DFT results

VCrRbCl6 in P312; r2SCAN meta-GGA; unit cell volume (9 atoms) 253.7 Å³; volume per atom 28.18 Å³
AlGa2Ni6 in C2/m; MACE-MPA-0 (machine-learned potential); volume of the unit cell 212.6 Å³; number of atoms in the cell 18
Cu6Ir in P-1; MACE-MPA-0 (machine-learned potential); cell volume V (7 atoms) 87.10 Å³
Cu10PtNi5 in Cmmm; r2SCAN meta-GGA; conventional cell volume 365.0 Å³; number of formula units Z 2